Computed values

Task: estimate the DFT (PBE) result for HfO2 [P-3m1].
Answer: volume of the conventional unit cell (Z = 1) 52.41 Å³ and volume per atom 17.47 Å³